NIBr [C2/m] was studied in r2SCAN+rVV10, where its density equals 3.70 g/cm³, its energy above competing phases equals 31 meV/atom and its cohesive energy equals 2.61 eV/atom. Ir2TaGa [P63/mmc] was studied in GGA-PBE, where its density equals 16.31 g/cm³, its energy above competing phases equals 59 meV/atom, its cohesive energy equals 6.86 eV/atom and its states at Fermi level equals 0.56 per eV per atom. Within r²SCAN, Pd3Ge [Pbam] is found to have a density of 10.48 g/cm³, an energy above competing phases of 152 meV/atom, a cohesive energy of 4.33 eV/atom and a states at Fermi level of 0.40 per eV per atom. Within r2SCAN+rVV10, Ba3I5Cl [Amm2] is found to have a density of 4.99 g/cm³, an energy above competing phases of 87 meV/atom and a cohesive energy of 3.88 eV/atom. Within r²SCAN, CaSnN2 [R-3m] is found to have a density of 4.005 g/cm³, a mean distance to the nearest neighbour of 2.045 Å, a lattice constant a of 3.808 Å, a lattice constant c of 18.50 Å and a mean distance from the Sn site to its 2 nearest neighbours of 1.893 Å. Within r²SCAN, Zr2Co [I4/mcm] is found to have a density of 7.25 g/cm³ and a states at Fermi level of 0.88 per eV per atom. ThNiAl [P-62m] was studied in r²SCAN, where its density equals 9.10 g/cm³, its energy above competing phases equals -55 meV/atom, its cohesive energy equals 5.33 eV/atom and its states at Fermi level equals 0.37 per eV per atom. half-Heusler TiRuSb was studied in r²SCAN, where its density equals 7.82 g/cm³, its energy above competing phases equals 92 meV/atom, its cohesive energy equals 5.04 eV/atom and its states at Fermi level equals 0.99 per eV per atom.